{"formula": "ordered CuAlTe1.5S0.5", "sg": "C2, monoclinic", "case": "vacant sulfur site (Va_S)", "xc": "r²SCAN+rVV10 with HSE06 band edges", "zero-phonon line energy E_ZPL for capture of a hole by the defect with charge -1 [eV]": 1.40, "Franck-Condon shift dFC for capture of a hole by a center of charge -1 [eV]": 0.16, "average vibrational quantum for hole capture by a center of charge -1 [meV]": 20, "lower limit of the Huang-Rhys parameter for hole capture at q = -1": 7.6, "classical energy barrier for hole capture by multiphonon emission at charge -1 [eV]": 2.50, "Eem (radiative h⁺ capture, initial charge -1) [eV]": 1.25}
{"formula": "BaCa2As2", "sg": "P-3m1, trigonal", "case": "electrons as charge carriers", "xc": "r²SCAN + SOC", "maximum power factor divided by relaxation time at 300 K [×10¹⁰ W/(m K² s)]": 11, "maximum power factor divided by relaxation time at 600 K [×10¹⁰ W/(m K² s)]": 29, "maximum power factor divided by relaxation time at 900 K [×10¹⁰ W/(m K² s)]": 47}
{"formula": "Tb3CuSnS7", "sg": "P63", "case": "interstitial H, in the growth that favours it most", "xc": "r²SCAN with HSE06 band edges", "formation energy at the VBM for charge state +1 [eV]": 0.30, "formation energy at the VBM for charge state -1 [eV]": 4.03}
{"formula": "MoTcP2", "sg": "Pmm2, orthorhombic", "xc": "r2SCAN", "total magnetic moment per atom [μB/atom]": 0.00}